| Crystal | Space group | Case | Method | Lowest zone-center optical phonon frequency (negative if imaginary) [cm-1] |
|---|---|---|---|---|
| intermetallic CdAgBi | P6$_3$mc | lattice parameters set to SrAgBi values | r²SCAN | 15.48 |